DFT results

Q: What does optB88-vdW give for trigonal LaIrCoO6 in P312, #149 (at 4 GPa)?
A: The density of states within about 0.2 eV of the Fermi energy is 0.539 states/eV per atom, the spin polarization near EF is 8.02 % and the largest on-site spin moment is 0.915 Bohr magnetons.

Task: estimate the optB88-vdW result for the (100) face of tetragonal ScAuAg in P4/nmm, #129 (7.0 Å thick layer).
Answer: density of states within about 0.2 eV of the Fermi energy 0.629 states/eV per atom